Calculated properties

Crystal & Symmetry & Case & Theory & Result \\
\hline
AlGaO$_{4}$Zn & No. 74 & n-type conduction & r2SCAN+SOC & maximum S²σ/τ at 300 K 2.3 ×10¹⁰ W/(m K² s); maximum S²σ/τ at 600 K 6.4 ×10¹⁰ W/(m K² s); maximum S²σ/τ at 900 K 12 ×10¹⁰ W/(m K² s) \\
Al$_{2}$S$_{5}$SeZn$_{3}$ & No. 146 & n-type conduction & HSE06+SOC & peak τ-scaled power factor σS²/τ at 300 K under the constraint abs(S) ≥ 100 μV K⁻¹ 1.9 ×10¹⁰ W/(m K² s); peak τ-scaled power factor σS²/τ at 600 K under the constraint abs(S) ≥ 100 μV K⁻¹ 6.0 ×10¹⁰ W/(m K² s) \\
PtS$_{2}$ & No. 166 & n-type conduction & HSE06+SOC & maximum S²σ/τ at 300 K 38 ×10¹⁰ W/(m K² s); maximum S²σ/τ at 600 K 100 ×10¹⁰ W/(m K² s); maximum S²σ/τ at 900 K 140 ×10¹⁰ W/(m K² s) \\
B$_{2}$K$_{3}$O$_{12}$Ta$_{3}$ & No. 189 & n-type conduction & r2SCAN+SOC & maximum S²σ/τ at 300 K 4.8 ×10¹⁰ W/(m K² s); maximum S²σ/τ at 600 K 14 ×10¹⁰ W/(m K² s); maximum S²σ/τ at 900 K 27 ×10¹⁰ W/(m K² s) \\